At the r2SCAN level, PtIrTi$_2$ (P4/mmm) shows a modulus of the Ti atomic spin moment with SO coupling of 0.36 μB. At the r2SCAN+rVV10 level, OsHBrCl$_6$ (P1) shows a modulus of the Os atomic spin moment with SO coupling of 1.02 μB. At the r2SCAN+rVV10 level, VAuBaTe$_3$ (P2$_1$/m) shows a modulus of the V atomic spin moment with SO coupling of 2.31 μB and a net spin moment μ$_S$ from a spin-orbit calculation of 2.20 μB per formula unit. At the r2SCAN+rVV10 level, AmI$_2$ (P2$_1$/c) shows a modulus of the Am atomic spin moment with SO coupling of 6.57 μB and a net spin moment μ$_S$ from a spin-orbit calculation of 6.87 μB per formula unit. According to r2SCAN, stannite SnCoCu$_2$S$_4$ has a modulus of the Co atomic spin moment with SO coupling of 2.24 μB. At the r2SCAN+rVV10 level, UAgBa$_3$S$_6$ (R$\bar{3}$c) shows a modulus of the U atomic spin moment with SO coupling of 1.07 μB. At the r2SCAN+U level, SrCeI4 (C2/c) shows a modulus of the Ce atomic spin moment with SO coupling of 1.37 μB. At the r2SCAN level, FeHf$_2$B$_2$ (P4/mbm) shows a modulus of the Fe atomic spin moment with SO coupling of 1.00 μB.